{"compound": "KNaS2 (potassium sodium sulfide)", "space_group": "P-62m", "method": "r²SCAN+rVV10", "basal-plane hole effective mass [mₑ]": 2.7, "effective hole mass along the crystallographic c axis [mₑ]": 1.1}
{"compound": "Ca2ZrN2", "space_group": "P-3m1", "method": "r²SCAN+rVV10", "cell volume per atom [A^3/atom]": 17.2}
{"compound": "C18H22CuN4O6", "space_group": "P-1", "method": "r²SCAN+rVV10 shifted to the HSE06 gap", "n (λ = 589 nm, E at 28° to a)": 1.54, "refractive index at 589 nm at 24° to the c axis": 1.76, "refractive index n at 39° from [010] (λ = 589 nm)": 1.84}
{"compound": "α-CuAlCl4", "system": "S substituting for Cl", "method": "DD-RSH-CAM", "remark": "further charges may be stable", "E(0/−1) - E_VBM [eV]": 4.27, "E_CBM - E(0/−1) [eV]": 3.11}
{"compound": "U2Cu2As3O", "space_group": "P4/nmm", "method": "DFT (r2SCAN)", "absolute value of eQV_zz/h at the oxygen nucleus [MHz]": 0.374, "highest zero-field quadrupole resonance frequency of the O nuclei [MHz]": 0.112}
{"compound": "Zr4BN3", "space_group": "Pm-3m", "method": "DFT (r2SCAN)", "B_0 [GPa]": 234}
{"compound": "P6/mmm TiB2(0001) on P63mc AlN(11-20), fit 4", "method": "r²SCAN+rVV10 with HSE06 band edges", "remark": "this method failed a lab check: a barrier's change between two metals on one substrate", "barrier height Φ_Bn [eV]": 2.25, "barrier height Φ_Bp [eV]": 3.39}
{"compound": "LuRhSn intermetallic", "space_group": "P31m", "system": "neutral Rh antisite on the Sn site, 27-atom cell", "method": "HSEsol", "mean density of states in a window of roughly ±0.4 eV centred on E_F [states/eV per atom]": 0.431}
{"compound": "LiNbO2", "space_group": "P63/mmc", "system": "O 1s core level, reference: IrO2, in space group 136", "method": "DFT (r2SCAN)", "BE relative to the VBM [eV]": 530.98, "core-electron binding energy shift (ΔCEBE) [eV]": 0.98, "core-level shift excluding final-state screening [eV]": -0.11, "core-level shift due to final-state effects [eV]": 1.09}
{"compound": "CaSc2Pd3 intermetallic", "space_group": "P4/mmm", "method": "DFT (r2SCAN)", "imaginary part of the interband dielectric function at 3 eV": 4.8, "imaginary part of the interband dielectric function at 5 eV": 12}
{"compound": "Pb2Cu(OH)4Cl2", "space_group": "P4mm", "method": "r²SCAN+rVV10", "root mean square atomic displacement (H, ∥ c, 298 K) [Å]": 0.175, "H RMS displacement ⊥ c at 298 K [Å]": 0.180, "root mean square atomic displacement (Cl, ∥ c, 298 K) [Å]": 0.125, "Cl RMS displacement ⊥ c at 298 K [Å]": 0.145}
{"compound": "C6H8AgBrN2", "space_group": "P21/c", "method": "r²SCAN+rVV10 shifted to the HSE06 gap", "direct optical absorption onset E_onset at 1 μm⁻¹ [eV]": 3.85, "calculated excess of the optical onset over the energy gap [eV]": 0.11, "direct optical absorption onset E_onset at 10 μm⁻¹ [eV]": 4.46, "direct contribution to the absorption coefficient at 589 nm [per μm]": 0.00, "limiting efficiency of a 0.5-micrometre-thick solar cell based on the direct absorption spectrum [%]": 0.2}
{"compound": "Y4TeSe3", "space_group": "Pm-3m", "method": "r²SCAN+rVV10", "principal EFG component V_zz at the Te site [×10²¹ V/m²]": 0.00, "principal EFG component V_zz at the Se site [×10²¹ V/m²]": 0.54, "Se quadrupolar asymmetry parameter η_Q": 0.00}
{"compound": "ZnSe(110) [F-43m] on top of K3As(0001) [P63/mmc]", "method": "r²SCAN+rVV10", "interface separation energy [J/m2]": 0.47, "minimum atom–atom distance between film and substrate [Å]": 2.33, "dipole-induced potential shift at the interface [eV]": 1.61}
{"compound": "YPd4ZnAl2", "space_group": "R-3m", "method": "DFT (r2SCAN)", "imaginary part of the interband dielectric function at 0.5 eV": 92, "imaginary part of the interband dielectric function at 0.75 eV": 69, "imaginary part of the interband dielectric function at 1 eV": 32, "imaginary part of the interband dielectric function at 1.25 eV": 23, "imaginary part of the interband dielectric function at 1.5 eV": 18, "imaginary part of the interband dielectric function at 2 eV": 8.4}
{"compound": "Po2Bi2S", "system": "sheet, two layers, parallel, Po over S", "method": "rev-vdW-DF2", "bilayer binding energy [J/m2]": 0.336}